Calculated properties

Compound, Space group, Functional, Result
cubic Laves phase Ru2La, -, r²SCAN, imaginary part of the interband dielectric function at 3 eV 19; imaginary part of the interband dielectric function at 5 eV 9.9
Ba2PtP2 (barium platinum phosphide), No. 12, r2SCAN+rVV10, imaginary part of the interband dielectric function at 3 eV 7.8; imaginary part of the interband dielectric function at 5 eV 6.2
MgPd15Sb4 (magnesium palladium antimonide), No. 123, r²SCAN, imaginary part of the interband dielectric function at 0.5 eV 49; imaginary part of the interband dielectric function at 0.75 eV 50; imaginary part of the interband dielectric function at 1 eV 36; imaginary part of the interband dielectric function at 1.25 eV 33; imaginary part of the interband dielectric function at 1.5 eV 36; imaginary part of the interband dielectric function at 2 eV 33
BaMgAu2Ga2 intermetallic, No. 164, r²SCAN, imaginary part of the interband dielectric function at 3 eV 14; imaginary part of the interband dielectric function at 5 eV 4.6